crystal  symmetry  system  functional  remark  calculated band gap [eV]  expt.
triclinic PbBe₂(BO₃)₂  P-1, no. 2  -  HSE06  -  4.89  -
ScMg6Ag  P-6m2  -  r²SCAN  -  0.00  -
rutile SnO₂  -  -0.8% uniaxial strain parallel to [110]  HISS  -  4.45  unstrained SnO2 (P42/mnm): band gap = 3.6 eV (bulk)
tetragonal SbAs₂P  P4mm, no. 99  -  HSE06  -  0.00  -
BaCdIn3  I-4m2  -1% uniaxial strain along [100]  HSE06  -  0.00  -
triclinic C₁₀H₁₃Cl₃S₂Se  P-1, no. 2  -  HSE06  -  3.52  -
monoclinic Na₂LiCrF₆  P2₁/c, no. 14  -  HSE06  -  5.94  -
monoclinic Cs₆At₂Br₃  C2/m, no. 12  -  HSE06  -  0.00  -
inverse spinel NiFe₂O₄  Imma, no. 74  geometry optimized at the r²SCAN+U level  LC-ωPBE  -  7.82  -
tetragonal CePrO₂Te  I4mm, no. 107  -  HSE06  4f levels left out  2.47  -
orthorhombic SeO₂  Aea2, no. 41  -  HSE06+D3(BJ)  -  2.54  -
tetragonal MnFe₄Al₃  P4/mmm, no. 123  -  r²SCAN  -  0.00  -
Pb3SnSe4  P4/mmm  -  HISS  -  0.29  -
hexagonal Au₅Al(10-10)  P-62m, no. 189  12.9 Å thick film  HSE12s  -  0.00  -
monoclinic Rb₂PbPuS₄  P2/m, no. 10  -  HSE06  -  1.03  -
tetragonal Ba₄Al₆WO₁₆  I-4m2, no. 119  -  HSE06  -  5.57  -